DFT results

MACE-MPA-0+D3(BJ) (machine-learned potential) predicts that Ba3SrNb2O9 (P-3m1) has a unit cell volume of 239.7 Å³, a number of formula units Z of 1 and a volume per atom of 15.98 Å³.

BEEF-vdW predicts that Re2P (Pnma) has a unit cell volume (12 atoms) of 166.1 Å³.

r2SCAN predicts that hexagonal Rh4 Sc6 Sn1 (P-6m2) has a unit cell volume of 209.1 Å³ and a number of formula units Z of 1.

SG4 gives tetragonal ordered Ba0.75Sr0.25InN (I4mm) a unit cell volume of 536.3 Å³ and a number of atoms in the cell of 24.

MACE-MPA-0 (machine-learned potential) gives Cu5Cd2Al (I4/mmm) a unit cell volume of 229.6 Å³, a number of formula units Z of 2 and a volume per atom of 14.35 Å³.

r2SCAN+rVV10 predicts that monoclinic Co2 Mg3 Sc2 (P2/m) has a unit cell volume (Z = 1) of 132.3 Å³.

PET-MAD-S 1.6 (machine-learned potential) gives tetragonal Ca1 In1 Mg1 Zn2 (I-4m2) a unit cell volume (Z = 2) of 219.3 Å³.

r2SCAN+rVV10 predicts that Ti4CO2 (Pnma) has a unit cell volume of 303.0 Å³, a number of atoms in the cell of 28 and a volume per atom of 10.82 Å³.

PBEsol gives V2Ru4GaSi (P42/mmc) a unit cell volume of 207.4 Å³ and a number of formula units Z of 2.

vdW-DF-cx gives zincblende HgSe a unit cell volume (Z = 4) of 234.4 Å³.

r2SCAN predicts that rhombohedral Cd5 S1 Se4 (R3m) has a unit cell volume (hexagonal axes) of 843.9 Å³ and a number of formula units Z of 3.

HSE06 predicts that tetragonal Co1 Sc2 (I4/mcm) has a unit cell volume of 222.1 Å³ and a number of atoms in the cell of 12.